Simulation summary

## Ag5PtZn6 [Immm]
r2SCAN meta-GGA results
colour CIELAB (L*): 91
colour CIELAB (a*): 2
colour CIELAB (b*): 30
colour CIELAB (C*): 30

## Cu2GaSc3 [P4/mmm]
r2SCAN meta-GGA results
colour CIELAB (L*): 74
colour CIELAB (a*): 3
colour CIELAB (b*): 7
colour CIELAB (C*): 7

## CuTe8Zr4 [F-43m]
r2SCAN+rVV10 results
colour CIELAB (L*): 63
colour CIELAB (a*): 4
colour CIELAB (b*): 9
colour CIELAB (C*): 10

## CuRhSi2Sr [I-4m2]
r2SCAN meta-GGA results
colour CIELAB (L*): 69
colour CIELAB (a*): 13
colour CIELAB (b*): 9
colour CIELAB (C*): 16

## Mo2V2W [C2/m]
r2SCAN meta-GGA results
colour CIELAB (L*): 81
colour CIELAB (a*): 1
colour CIELAB (b*): 0.00
colour CIELAB (C*): 1

## LaZnSn [P-6m2]
r2SCAN meta-GGA results
colour CIELAB (L*): 71
colour CIELAB (a*): -2
colour CIELAB (b*): -2
colour CIELAB (C*): 3

## La2PPd6 [R-3m]
r2SCAN meta-GGA results
colour CIELAB (L*): 74
colour CIELAB (a*): -2
colour CIELAB (b*): 1
colour CIELAB (C*): 2

## Mn2ZrNbO8 [Cmmm]
r2SCAN+U results
colour CIELAB (L*): 56
colour CIELAB (a*): -7
colour CIELAB (b*): 3
colour CIELAB (C*): 8

## Au3Ba2Ga [Fmmm]
r2SCAN meta-GGA results
colour CIELAB (L*): 79
colour CIELAB (a*): -3
colour CIELAB (b*): 5
colour CIELAB (C*): 6

## BaAu2Sn2 [I4/mmm]
r2SCAN meta-GGA results
colour CIELAB (L*): 78
colour CIELAB (a*): -1
colour CIELAB (b*): -3
colour CIELAB (C*): 3

## AuGaLa4N [Cmcm]
r2SCAN meta-GGA results
colour CIELAB (L*): 76
colour CIELAB (a*): 3
colour CIELAB (b*): 0.00
colour CIELAB (C*): 3

## Al2CuRh [P4/mmm]
r2SCAN meta-GGA results
colour CIELAB (L*): 71
colour CIELAB (a*): 20
colour CIELAB (b*): 8
colour CIELAB (C*): 22